DFT results

compound; symmetry; theory; σ_abs/V for a small spherical nanoparticle in water at λ = 400–700 nm [μm²/μm³]; σ_abs/V for a small spherical nanoparticle in water at λ = 700–1350 nm [μm²/μm³]
Ca3YB24; Cmmm; DFT (r2SCAN); 3.1; 13